Compound & Symmetry & Theory & Long-wavelength refractive index & ε∞ & Refractive index at a wavelength of 589 nm & Birefringence Δn at long wavelengths & Optical anisotropy Δn (589 nm) & Abbe coefficient \\
\hline
TlCaNdCl6 & P-31c & r2SCAN+rVV10 shifted to the HSE06 gap & 1.76 & 3.08 & 1.79 & 0.019 & 0.020 & 31 \\